NaPbMnF6 (P321)
functional: PBE+U
volume of the conventional unit cell: 418.2 Å³
number of atoms in the cell: 27

NaCl-type calcium telluride
functional: LDA
volume of the conventional unit cell (8 atoms): 239.4 Å³
volume per atom: 29.92 Å³